Calculated properties

formula, method, shortest nearest-neighbor distance across the interface [Å], interface dipole [eV]
Pm-3m MgAu(100) on C2/m MgMoO4(110), r2SCAN+rVV10, 1.98, 0.10